First-principles data

Task: estimate the r²SCAN+rVV10 result for Al(111)/FeAl6(111), fit 2.
Answer: W_sep 1.80 J m⁻², closest atomic contact across the interface 2.43 Å and ΔΦ (Al relative to FeAl6) -0.323 eV